First-principles data

hexagonal In1 Y3 (P63/mmc) was studied in r2SCAN, where its bare conduction-electron plasma energy E_p equals 2.30 eV, its lowest bare plasma energy over all polarisations equals 2.24 eV, its energy of the lowest plasmon mode equals 12.31 eV, its plasmonic figure of merit −ε′/ε″ at 633 nm equals 0.08, its solar absorptivity of the opaque material equals 47 % and its T_vis of a 10 nm film equals 32 %. Within r2SCAN, orthorhombic In1 Pt2 Rh1 Sn2 Y3 (Amm2) is found to have a bare conduction-electron plasma energy E_p of 3.78 eV, a lowest bare plasma energy over all polarisations of 2.70 eV, an energy of the lowest plasmon mode of 14.47 eV, a solar absorptivity of the opaque material of 51 %, a T_vis of a 10 nm film of 23 % and a bandwidth of hyperbolic dispersion of 0.00 eV. Ni3P (Cmcm) was studied in r2SCAN, where its bare conduction-electron plasma energy E_p equals 4.10 eV, its lowest bare plasma energy over all polarisations equals 3.25 eV, its energy of the lowest plasmon mode equals 21.05 eV, its plasmonic figure of merit −ε′/ε″ at 633 nm equals 0.21, its solar absorptivity of the opaque material equals 42 % and its T_vis of a 10 nm film equals 30 %. tetragonal Ca2 Ga1 Pt4 Zn3 (P-4m2) was studied in r2SCAN, where its bare conduction-electron plasma energy E_p equals 4.49 eV, its lowest bare plasma energy over all polarisations equals 3.78 eV, its energy of the lowest plasmon mode equals 10.43 eV, its plasmonic figure of merit −ε′/ε″ at 633 nm equals 0.62, its solar absorptivity of the opaque material equals 34 % and its T_vis of a 10 nm film equals 28 %.